Calculated properties

At the PBE level, the Pd-Pt-Ni compound PdPtNi₂ (P2/m) shows a volume of the conventional unit cell (4 atoms) of 53.80 Å³ and a volume per atom of 13.45 Å³.
At the r²SCAN+D3(BJ) level, MgSnN₂ (magnesium tin nitride) (R3̄m) shows a volume of the unit cell (hexagonal axes, 12 atoms) of 132.7 Å³.
According to SevenNet-0 (machine-learned potential), MnBi (manganese bismuthide) (P6₃/mmc) has a cell volume (Z = 2) of 92.75 Å³.
At the r²SCANh level, Cu₅AuGe₅BO₁₈ (P1) shows a unit cell volume (Z = 1) of 487.5 Å³ and a volume per atom of 16.25 Å³.
At the PBE+D3(BJ) level, ReSSe (R3m) shows a unit cell volume (hexagonal axes, Z = 3) of 161.4 Å³.
According to r²SCAN+rVV10, B1 mercuric telluride has a cell volume (8 atoms) of 221.2 Å³ and a volume per atom of 27.65 Å³.
According to r²SCAN+U, BiVO₃F (P2₁/c) has a volume of the unit cell of 331.0 Å³ and a number of formula units Z of 4.
According to vdW-DF2, Cu₆SnTeSe₄S₄ (Imm2) has a cell volume (Z = 2) of 783.6 Å³ and a volume per atom of 24.49 Å³.
At the r²SCAN level, the lithium iron tantalum oxide Li₇FeTa₈O₂₄ (P1) shows a unit cell volume (40 atoms) of 416.8 Å³.
According to PBEsol, the tantalum tungsten molybdenum nitride TaWMo₂N₄ (P3m1) has a volume of the conventional unit cell of 80.32 Å³, a number of atoms in the cell of 8 and a volume per atom of 10.04 Å³.
At the r²SCAN level, CsCd4S4Br (P3m1) shows a cell volume V of 283.5 Å³ and a number of formula units Z of 1.
According to r²SCAN, MgHf2N3 (C2/m) has a unit cell volume of 270.0 Å³, a number of atoms in the cell of 24 and a volume per atom of 11.25 Å³.